Simulation summary

At the LAK level, the (0001) surface of Mg3Bi2 (R-3c) (11.5 Å film) shows a VBM depth below vacuum of 5.08 eV.
At the hybrid DFT (HSE06) level, the (20-1) facet of monoclinic Ag3P11 (No. 8) (top layer 2 P, then P and Ag, from the bulk band edges) shows a VBM depth below vacuum of 5.32 eV.